Computed values

HSE06 gives ErVO4 (erbium vanadate) (I4_1/a) (remark: other calculations of this phase find no net moment) a magnetic moment per formula unit of 3.0 μB.

PBE predicts that CsIr2P2 (I4/mmm) has a magnetic moment per formula unit of 0.00 μB.

r2SCAN predicts that L12 Ni3Ge (Pm-3m) has a magnetic moment per formula unit of 0.00 μB.

r²SCAN+U gives BaMo6O10 (Pnma) (remark: the magnetic order is undecided) a total magnetic moment per formula unit of 2.00 μB.

r²SCAN+rVV10 gives NH4In4I5 (P-4) a total spin moment per formula unit of 0.00 μB.

optB86b-vdW predicts that CoPb2 (C2/m) (remark: another spin order may be lower) has a net magnetic moment of 0.93 μB per formula unit.

r²SCAN+D4 gives Cd2SCl2 (P3m1) a total magnetic moment of 0.00 μB/formula unit.

r2SCAN gives γ-TiH (P42/mmc) a net moment of 0.00 μB/formula unit.